AgMo3O10 [P2/c] / HSE / unit cell volume 399.6 Å³ / number of formula units Z 2
ordered Zr₀.₅Ti₀.₅Se₂ [R3̄m] / r²SCAN / unit cell volume (hexagonal axes) 380.5 Å³ / number of atoms in the cell 18
TlInF₆ [R3̄] / GGA-PBEsol / unit cell volume (hexagonal axes, Z = 3) 368.7 Å³
CoLaSi₃ [I4mm] / GGA-PBEsol / unit cell volume 164.6 Å³ / number of formula units Z 2
Al₁₆Sb₁₉ [R3] / r2SCAN+rVV10 / unit cell volume (hexagonal axes) 6260 Å³ / number of atoms in the cell 210
ordered Al₀.₂₅Ga₀.₇₅P₀.₅As₀.₅ [R3m] / GGA-PBEsol / unit cell volume (hexagonal axes) 514.6 Å³ / number of atoms in the cell 24 / volume per atom 21.44 Å³
V₃ZrC₄ [Pm3̄m] / r2SCAN-L / unit cell volume 80.68 Å³ / number of atoms in the cell 8
Al₂CuNi [P4/mmm] / PET-MAD-S 1.6 (machine-learned potential) / unit cell volume (4 atoms) 49.04 Å³ / volume per atom 12.26 Å³